At the r2SCAN level, N6Sr in No. 70 shows an electron polaron coupling constant α of 3.75, a conduction-band polaron binding energy of 142 meV, a polaron mass for electrons of 2.1 m₀ and an average LO phonon energy of 37 meV.
According to r2SCAN+rVV10, Cs2Li2Se4Si in No. 2 has an energy separation ΔE to the next valence band of 0.05 eV.
At the r2SCAN level, a (2-1-11)-oriented Ni2Rh7 surface in No. 162 shows a γ_surf of 2.13 J/m^2.
According to r2SCAN+rVV10, BiRhS2 in No. 156 has a DOS(EF) (with SOC) of 0.18 per eV per atom.
At the HSE06 level, Mg3P2 in No. 164 shows a calculated VBM–CBM gap of 1.86 eV. When Mg3P2 (Ia-3) is measured, the band gap is 1.6 eV (approximate value).
According to HSE06, the aluminum-magnesium pair (Al_Sc–Mg_Sc) in C-type O3Sc2 (remark: the host may rearrange around Al_Sc–Mg_Sc(+2); the host may rearrange around Mg_Sc(+1)) has an association energy (> 0 is attractive) for Fermi level at the host's own trapped hole's level of 0.16 eV.
According to r2SCAN, HfNb6Sn6 in No. 191 has a color coordinate L* of 77, a colour parameter a* of 2, a b* (CIELAB color) of 4 and a CIE 1976 a,b chroma of 4.
According to the Boltzmann equation for a metal (on r2SCAN's electron-phonon coupling, with PBEsol's spin-orbit correction), TiW3 in No. 71 has an electron λ_mfp (300 K, r2SCAN, any SOC correction applied) of 8.6 nm, a ρph(300 K) from r2SCAN with any SOC correction of 13.83 μΩ-cm, a line resistivity at 8 nm linewidth and 300 K (square cross-section, r2SCAN with any spin-orbit coupling correction) of 20.3 μΩ-cm, a Drude relaxation time at 300 K (r2SCAN, with any spin-orbit correction) of 12.8 fs, a ratio of the largest to the smallest principal resistivity of 1.86 and an intrinsic (phonon-limited) resistivity along the easy transport direction at 300 K of 10.71 μΩ-cm.
According to r2SCAN, Fe5Ir7 in Cmmm has a total spin moment M_spin with spin–orbit coupling (SOC) of 2.19 μB per formula unit.
At the r2SCAN+SOC level, Cl6Li2PbSr in No. 146 shows a r²SCAN energy gap with spin-orbit interaction of 3.75 eV.
At the HSE06 level, a selenium dopant on a sulfur site in LaPSY in No. 160 (site fraction 1/7) shows an electronic DOS in a window of about ±0.4 eV centered on the Fermi energy of 0.301 states/eV per atom.
According to PET-OMat-S (machine-learned potential), Pt4Si3Sr2Ta in No. 115 (remark: without LO-TO splitting) has a maximum zone-center phonon frequency (no LO-TO splitting) of 314 1/cm.
At the r2SCAN level, GeMg2P4Sn in No. 82 shows a VBM shift per unit temperature at 300 K excluding lattice expansion of 0.19 meV/K, a fixed-lattice zero-point renormalisation of the valence band edge of 37 meV and a valence band edge shift at 300 K (fixed lattice) of 76 meV.
According to r2SCAN, AgBiF2O in No. 63 has a dNN(Ag–O) of 2.23 Å, a dNN(Bi–O) of 2.23 Å and a dNN(Bi–F) of 2.30 Å.
At the r2SCAN level, a (10-11)-oriented B6Co12Nd surface in No. 166 (terminated by 2 Co, with Co beneath and, on the other side, Nd-terminated, with 2 Co beneath) shows an avg. surface energy γs of 2.52 J/m^2 and a mean tensile surface stress averaged over in-plane directions of 1.6 N/m.
At the r2SCAN+rVV10 level, CmSCl in No. 14 shows an incompressibility of 48 GPa.